{"compound": "ordered Hf0.5Zr0.5PdCuIn", "space_group": "No. 115", "method": "r2SCAN", "bulk modulus [GPa]": 144}
{"compound": "ScSbTe3", "space_group": "No. 62", "method": "r2SCAN+rVV10", "bulk modulus [GPa]": 28}
{"compound": "Ti4C3", "space_group": "C2/m", "method": "r2SCAN", "bulk modulus [GPa]": 202}
{"compound": "Sc2Ba2O5", "space_group": "No. 55", "method": "r2SCAN", "bulk modulus [GPa]": 108}
{"compound": "Ag2Te2S5", "space_group": "No. 46", "method": "r2SCAN+rVV10", "bulk modulus [GPa]": 30}
{"compound": "Rh3CoTi4", "space_group": "No. 123", "method": "r2SCAN", "bulk modulus [GPa]": 194}
{"compound": "Ti2GeO6", "space_group": "No. 162", "method": "r2SCAN", "bulk modulus [GPa]": 248}
{"compound": "AgFeLa3", "space_group": "No. 12", "method": "r2SCAN", "bulk modulus [GPa]": 34}